First-principles data

With r2SCAN, we obtain for Cu$_{4}$Y$_{2}$LaGe$_{4}$ (Immm) a states at the Fermi level per eV per atom of its element (La 5d) of 0.38, a states at the Fermi level per eV per atom of its element (La 4f) of 0.036, a states at the Fermi level per eV per atom of its element (Y 4d) of 0.31, a states at the Fermi level per eV per atom of its element (Cu 3d) of 0.092, a states at the Fermi level per eV per atom of its element (Ge 4s) of 0.011 and a states at the Fermi level per eV per atom of its element (Ge 4p) of 0.19.

Calculations on Co$_{4}$LaNaP$_{4}$ (P4/mmm) with r2SCAN yield a states at the Fermi level per eV per atom of its element (La 5d) of 0.64, a states at the Fermi level per eV per atom of its element (La 4f) of 0.11, a states at the Fermi level per eV per atom of its element (Co 3d) of 0.70 and a states at the Fermi level per eV per atom of its element (P 3p) of 0.28.

Calculations on RuZr$_{2}$ (Cmcm) with r2SCAN yield a states at the Fermi level per eV per atom of its element (Zr 4d) of 0.72 and a states at the Fermi level per eV per atom of its element (Ru 4d) of 0.26.

Calculations on La$_{3}$GeSi (Pmmn) with r2SCAN yield a states at the Fermi level per eV per atom of its element (La 5d) of 0.89, a states at the Fermi level per eV per atom of its element (La 4f) of 0.091, a states at the Fermi level per eV per atom of its element (Ge 4s) of 0.019, a states at the Fermi level per eV per atom of its element (Ge 4p) of 0.15 and a states at the Fermi level per eV per atom of its element (Si 3p) of 0.12.

With r2SCAN, we obtain for Zn$_{5}$Ag$_{5}$Mg$_{2}$ (C2/m) a states at the Fermi level per eV per atom of its element (Ag 4d) of 0.029 and a states at the Fermi level per eV per atom of its element (Zn 3d) of 0.004.

With r2SCAN, we obtain for Pt4CuSn (C2/m) a states at the Fermi level per eV per atom of its element (Pt 5d) of 0.38, a states at the Fermi level per eV per atom of its element (Cu 3d) of 0.20, a states at the Fermi level per eV per atom of its element (Sn 5s) of 0.079 and a states at the Fermi level per eV per atom of its element (Sn 5p) of 0.22.

Calculations on Nb$_{5}$S$_{2}$ (C2/c) with r2SCAN yield a states at the Fermi level per eV per atom of its element (Nb 4d) of 0.85 and a states at the Fermi level per eV per atom of its element (S 3p) of 0.072.

Calculations on CuPtFe$_{2}$ (P4/mmm) with r2SCAN yield a states at the Fermi level per eV per atom of its element (Fe 3d) of 0.67, a states at the Fermi level per eV per atom of its element (Pt 5d) of 0.21 and a states at the Fermi level per eV per atom of its element (Cu 3d) of 0.16.

Calculations on MnSr$_{2}$O$_{3}$S (P4/nmm) with r2SCAN yield a states at the Fermi level per eV per atom of its element (Sr 4d) of 0.017, a states at the Fermi level per eV per atom of its element (Mn 3d) of 0.26, a states at the Fermi level per eV per atom of its element (O 2p) of 0.033 and a states at the Fermi level per eV per atom of its element (S 3p) of 0.53.

With r2SCAN, we obtain for Au$_{3}$PdCa$_{4}$ (I4/mmm) a states at the Fermi level per eV per atom of its element (Ca 3d) of 0.64, a states at the Fermi level per eV per atom of its element (Pd 4d) of 0.10 and a states at the Fermi level per eV per atom of its element (Au 5d) of 0.042.

With r2SCAN, we obtain for Ti2VMo3 (Cmmm) a states at the Fermi level per eV per atom of its element (Ti 3d) of 1.32, a states at the Fermi level per eV per atom of its element (V 3d) of 1.10 and a states at the Fermi level per eV per atom of its element (Mo 4d) of 1.23.

Calculations on ZrCu2Ge2 (I4/mmm) with r2SCAN yield a states at the Fermi level per eV per atom of its element (Zr 4d) of 0.74, a states at the Fermi level per eV per atom of its element (Cu 3d) of 0.092, a states at the Fermi level per eV per atom of its element (Ge 4s) of 0.095 and a states at the Fermi level per eV per atom of its element (Ge 4p) of 0.15.

With r2SCAN, we obtain for Y3Cu2Ga (P-3m1) a states at the Fermi level per eV per atom of its element (Y 4d) of 0.70, a states at the Fermi level per eV per atom of its element (Cu 3d) of 0.095, a states at the Fermi level per eV per atom of its element (Ga 4s) of 0.024 and a states at the Fermi level per eV per atom of its element (Ga 4p) of 0.33.

Calculations on Ag$_{3}$Ca$_{3}$P (Cmcm) with r2SCAN yield a states at the Fermi level per eV per atom of its element (Ca 3d) of 0.25, a states at the Fermi level per eV per atom of its element (Ag 4d) of 0.024 and a states at the Fermi level per eV per atom of its element (P 3p) of 0.12.

Calculations on Pd$_{4}$LaP$_{2}$ (P4$_{2}$/mnm) with r2SCAN yield a states at the Fermi level per eV per atom of its element (La 5d) of 0.74, a states at the Fermi level per eV per atom of its element (La 4f) of 0.13, a states at the Fermi level per eV per atom of its element (Pd 4d) of 0.66 and a states at the Fermi level per eV per atom of its element (P 3p) of 0.84.

Calculations on AlGa$_{2}$Zn (P4/mmm) with r2SCAN yield a states at the Fermi level per eV per atom of its element (Zn 3d) of 0.013, a states at the Fermi level per eV per atom of its element (Ga 4s) of 0.12, a states at the Fermi level per eV per atom of its element (Ga 4p) of 0.24 and a states at the Fermi level per eV per atom of its element (Al 3p) of 0.21.